Computed values

Mg3RuAg2In3 [P-62m] was studied in DFT (r2SCAN), where its In quadrupolar coupling constant C_Q (absolute value) equals 186 MHz and its highest nuclear quadrupole resonance frequency of indium equals 30.8 MHz. The (2 0 1) surface plane of HfGe2F8 [C2/m] (Ge-terminated, with 2 F and F beneath, from the bulk band edges) was studied in hybrid DFT (HSE06), where its surface ionization potential equals 7.83 eV.